DFT results

Mg₂Pt₅P₂ [P4/mmm] was studied in MS-B86bl, where its unit cell volume (Z = 1) equals 137.3 Å³.
Within optB86b-vdW, LaI₃ [Cmcm] is found to have a unit cell volume of 616.1 Å³ and a number of atoms in the cell of 16.